Computed values

Pd₇Cu₂Ag₃ in Fmmm, orthorhombic by DFT (r2SCAN) => ε′(633 nm) -9.5, imaginary part of the dielectric constant at a wavelength of 633 nm 17
LiCoTiSe₃ in P2₁/m, monoclinic by DFT (r2SCAN) => separation of the two highest valence bands in the VBM spin channel 0.04 eV
RuAl (110) [Pm-3m]/In₄Te₃ (010) [Pnnm] by r²SCAN+rVV10 (remark: this method failed a lab check: work of separation) => ideal work of separation (W_sep) 1.12 J/m2
RbHgInBr6 in P312 by DFT (PBEsol) => bulk modulus B_0 13 GPa
glassy TiO (atomic ratio Ti:O = 33.3:66.7), Zr_{Ti}, mean over sites by hybrid DFT (HSE06) (remark: this method failed its lab check; a learned potential made the glass) => transition level ε(0/+) measured from the VBM 0.85 eV, transition level ε(0/+) measured down from the CBM 3.39 eV
HgIn₄As₄Se in R3m, rhombohedral, Vac_{Se} by r²SCAN+rVV10 with HSE06 band edges (remark: further charges may be stable) => transition level ε(0/2+) measured from the VBM 0.14 eV, transition level ε(0/2+) measured down from the CBM 0.16 eV
Co₃Zn in R-3m, rhombohedral by PBEsol+DMFT => maximum dynamically screened moment of a d shell in the paramagnetic state 0.677 Bohr magnetons, maximum instantaneous local moment of a d shell 1.573 Bohr magnetons, quasiparticle mass renormalization 2.096
Ba₂SrHf₂O₇ in I4/mmm, tetragonal, free carriers (electrons) by HSE06+SOC => Seebeck coefficient at 900 K and a carrier concentration of 1e+18 cm⁻³ -709 μV K⁻¹, Seebeck coefficient at 900 K and a carrier concentration of 1e+19 cm⁻³ -511 μV K⁻¹, Seebeck coefficient at 900 K and a carrier concentration of 1e+20 cm⁻³ -313 μV K⁻¹, Seebeck coefficient at 900 K and a carrier concentration of 1e+21 cm⁻³ -118 μV K⁻¹
Ba₂CdPaS₅ in Cmc2₁, orthorhombic by r²SCAN+rVV10 => Pa-projected spin moment magnitude from a calculation with spin-orbit coupling 0.83 Bohr magnetons
Y₃ZnN in Pnma, orthorhombic, Cu_{Zn}, 1 in 8 by DFT (PBEsol) => substitution energy E_sub 0.53 eV
Ta₃GaC₂ in P6₃/mmc, hexagonal, dilute O_{C} by DFT (r2SCAN) => solution energy at the solubility limit 1.97 eV, ΔV 0.4 Å³ per solute atom
Ba₂NbWN₅ in Cmc2₁, orthorhombic, (100)-oriented surface, Ba₂NbWN₅-terminated, with Ba₂NbWN₅ beneath by DFT (r2SCAN) => occupied surface-state energy relative to the VBM 0.17 eV, unoccupied surface-state depth (E_c − E_ss) 0.20 eV, mean of the two principal surface stresses (tension positive) -0.1 N/m
LaS₂Br₂ in C2/m, monoclinic by r²SCAN+rVV10 => computed lowest direct bandgap 1.71 eV
GdIn₂₃As₈Se₂₄ in Cm, monoclinic by r²SCAN+rVV10 (remark: the magnetic order is undecided) => net magnetization 0.12 μB per atom
CS₂ in P4₂/mnm, tetragonal by vdW-DF2 (remark: doubtful) => hole eff. mass (directional harmonic avg.) 1.298 mₑ
ZrCl in P-3m1, trigonal by r²SCAN+rVV10 => average QTAIM charge of Zr 0.73 e, average QTAIM charge of Cl -0.73 e
Zr2NiAl3 in R-3m, (10-11) surface, ending in Zr over Al by DFT (r2SCAN) => work function φ 3.65 eV
Zn₂Gd in Fd-3m, cubic, +1% uniaxial strain along [110] by DFT (PBEsol) => density 8.584 g/cm³, average distance from each atom to its closest neighbor 2.848 Å, minimum first-shell coordination distance d_min of Zn 2.691 Å, longest Zn–neighbour distance in the first coordination sphere 2.723 Å, strain averaged over the two transverse directions -0.252 %
RbLaTeCl₂ in Cmcm, orthorhombic by r²SCAN+rVV10 => effective mass of electrons 0.45 mₑ
SrLa₂Ta₂N₆ in I4/mmm, tetragonal by DFT (r2SCAN) => computed lowest direct bandgap 0.44 eV, computed energy gap including spin-orbit interaction 0.35 eV
BeSnAsP in Cc, monoclinic by derived from HSE06 and from an estimate of the branch point (r²SCAN) => E_BP − E_CBM (shifted) -1.122 eV
K3AuSe2 in R-3c, at 300 K by r²SCAN+rVV10 => median MFP of heat-carrying phonons 28 nm, κ-weighted median phonon speed 1.4 km/s, τ_median of heat-conducting phonons 18 ps
BaNiO3-type BaTiS₃ by r²SCAN+SOC (remark: The undoped crystal's own electrons and holes change the coefficient by 10 μV/K or more up to 10²⁰ per cm³ at 300 K, up to 10²⁰ at 600 K and up to 10²¹ at 900 K, and the second set's often at heavier doping and lower temperature too. Those values, of which some even have their sign reversed, hang on the overlap, and on giving electrons and holes the same relaxation time. r2SCAN can close a real gap. HSE06 gives these bands a gap of 0.17 eV) => number density of carriers of each sign without doping at 300 K 3.4e+19 cm^-3, number density of carriers of each sign without doping at 600 K 8.9e+19 cm^-3, number density of carriers of each sign without doping at 900 K 1.8e+20 cm^-3
TiMo₂ in Cmmm, orthorhombic by DFT (r2SCAN) => density 8.487 g/cm³, average distance from each atom to its closest neighbor 2.705 Å, lattice parameter along the a axis 4.462 Å, unit-cell parameter b 13.43 Å, cell parameter along the c axis 3.132 Å, ⟨d⟩ from the Ti site to its 8 NNs 2.741 Å